Computed values

Formula & Symmetry & Theory & Result \\
\hline
B2 YCu & - & DFT-PBEsol & atomic volume 20.1 Å^3/atom \\
KNaPdTe2 & Cmc21 & DFT-HSE06 & computed minimum direct energy gap 1.82 eV \\
collinsite (Ca2Mg(PO4)2·2H2O) & - & r2SCAN+rVV10 & net magnetic moment μ 0.00 μB per atom \\
ZrTiC & R3m & DFT-r2SCAN & lattice constant a 3.219 Å; unit cell dimension c 15.23 Å; density 5.508 g/cm3; average distance from each atom to its closest neighbor 2.184 Å \\